DFT results

With PBE, we obtain for SnCSi₂O₈ [C2] a volume of the conventional unit cell of 305.7 Å³, a number of formula units Z of 2 and a volume per atom of 12.74 Å³.